DFT results

1. TiVS2Se2 (space group P-3m1, no. 164), lattice fixed to that of HfVS2Se2: rMS-RPBEl net magnetic moment 0.2 μB/atom
2. NbCoPb (space group F-43m, no. 216), lattice fixed to that of NbIrPb: rSCAN net magnetic moment 0.0 μB/atom
3. VPt2Ge (space group I4/mmm, no. 139): LDA (remark: not the ground state) net magnetic moment 0.3 μB/atom
4. B2 PdBe: PBEsol net magnetic moment 0.0 μB/atom
5. Cu3CoCl2F6 (space group C2/m, no. 12): r2SCAN+U net magnetic moment 0.0 μB/atom
6. Co3PtAl2 (space group Cm, no. 8): HISS net magnetic moment 0.9 μB/atom
7. CrMnAsP (space group P2_1, no. 4), superlattice with 2/2 periodicity: r2SCAN net magnetic moment 0.8 μB/atom
8. Zn2AlPN4 (space group Pmn2_1, no. 31): r2SCAN+rVV10 net magnetic moment 0.0 μB/atom